Calculated properties

DFT-r2SCAN predicts that AuSn3 (space group I4/mmm, #139) has an enthalpy of formation of 0.0 eV atom⁻¹.
DFT-r2SCAN gives Eu3Sc2O7 (space group Cmc21) an enthalpy of formation of -3.5 eV atom⁻¹.
DFT-r2SCAN gives YPt3Ga3 (space group R-3, #148) an enthalpy of formation of -0.9 eV atom⁻¹.
DFT-r2SCAN predicts that NiAuPd3In (space group P-6m2, #187) has an enthalpy of formation of -0.2 eV atom⁻¹.
r2SCAN+rVV10 gives a random solid solution of Si0.242Sn0.758Se2 (space group P-3m1, #164) an enthalpy of formation of -0.4 eV atom⁻¹.
DFT-r2SCAN gives 6H-Ba3HoRu2O9 an enthalpy of formation of -2.5 eV atom⁻¹.
DFT-r2SCAN predicts that a random solid solution of Mo0.25Nb0.75 (space group Im-3m, #229) has an enthalpy of formation of -0.1 eV atom⁻¹.
As measured, PdTe2 (P-3m1) has a formation enthalpy of -75.75 kJ/mol (298.15 K, solution calorimetry). LAK gives merenskyite (PdTe2) an enthalpy of formation of -0.2 eV atom⁻¹.